DFT results

Compound & Symmetry & System & Method & Cubic-to-harmonic force ratio in percent at classical thermal displacements & Percentage share of four-phonon interactions in the scattering of heat-conducting phonons & Coherence contribution to lattice thermal conductivity in percent \\
\hline
MoRu3 & P-6m2 & at 300 K & r2SCAN meta-GGA & 14 & 10 & 0.00 \\
monoclinic barium copper magnesium fluoride (BaCuMgF$_7$) & P2$_1$/c & temperature: 600 K & r2SCAN meta-GGA & 27 & 11 & 40 \\
tetragonal intermetallic Zr$_2$RuPdBi$_2$ & I$\bar{4}$2d & temperature: 600 K & r2SCAN meta-GGA & 20 & 6 & 6 \\
BiCuO3 & Pnma & at 300 K & r2SCAN meta-GGA & 15 & 8 & 4 \\
monoclinic praseodymium phosphide (PrP$_5$) & P2$_1$/m & temperature: 300 K & r2SCAN meta-GGA & 17 & 4 & 2 \\
triclinic LaBN$_2$ & P$\bar{1}$ & temperature: 600 K & r2SCAN meta-GGA & 17 & 9 & 19 \\
Sr2CoRhO6 & C2/m & at 300 K & r2SCAN+U & 17 & 14 & 14 \\
cubic calcium copper oxide (CaCu$_3$O$_4$) & Pm$\bar{3}$n & temperature: 600 K & r2SCAN meta-GGA & 27 & 9 & 10 \\
monoclinic La$_4$N$_2$S$_3$ & C2/c & temperature: 600 K & r2SCAN meta-GGA & 21 & 20 & 32 \\
monoclinic praseodymium terbium ytterbium sulfide (PrTbYb$_2$S$_6$) & P2$_1$/m & temperature: 600 K & r2SCAN+rVV10 & 27 & 9 & 9 \\
monoclinic Ge$_2$V$_2$O$_7$ & C2/c & temperature: 600 K & r2SCAN+U & 23 & 29 & 26 \\
orthorhombic barium iron indium oxide (Ba$_2$FeInO$_5$) & Cmc2$_1$ & temperature: 300 K & r2SCAN+U & 19 & 10 & 13 \\